Simulation summary

- AgScP<sub>2</sub>Se<sub>6</sub> (P-31c), substitutional Sb on the Se site: r2SCAN+rVV10 with HSE06 band edges (remark: further charges may be stable) trap level E<sub>t</sub> − E<sub>v</sub> (3+/+) 0.28 eV, trap depth E<sub>c</sub> − E<sub>t</sub> (3+/+) 2.11 eV, trap level E<sub>t</sub> − E<sub>v</sub> (+/0) 0.57 eV, trap depth E<sub>c</sub> − E<sub>t</sub> (+/0) 1.81 eV, trap level E<sub>t</sub> − E<sub>v</sub> (0/−) 1.07 eV, trap depth E<sub>c</sub> − E<sub>t</sub> (0/−) 1.31 eV
- CaV<sub>2</sub>O<sub>6</sub> (C2/m), substitutional Cl on the O site, 4i site at (0.09, 0, 0.73): r2SCAN with HSE06 band edges trap level E<sub>t</sub> − E<sub>v</sub> (+/0) 2.59 eV, trap depth E<sub>c</sub> − E<sub>t</sub> (+/0) 1.92 eV